Simulation summary

r2SCAN+rVV10 gives Ti4TaAl5 [P4/mmm] (+0.8% biaxial strain in the (001) plane) a calculated band gap of 0.00 eV.

r²SCAN gives Hf2Cr2C3 [C2/m] (no spin) a bulk modulus of 228 GPa.